Calculated properties

1. orthorhombic Mn3NiRh4 [Pmmm, orthorhombic]: r²SCAN electronic density of states at the Fermi level N(EF) 0.89 per eV per atom
2. MgRhCuIn [Pmmm]: r²SCAN electronic density of states at the Fermi level N(EF) 0.42 per eV per atom
3. rhombohedral Zr2V3Rh [R-3m, rhombohedral]: r²SCAN electronic density of states at the Fermi level N(EF) 0.48 per eV per atom
4. Sr3Au8Sn3 [Pnnm]: r²SCAN electronic density of states at the Fermi level N(EF) 0.30 per eV per atom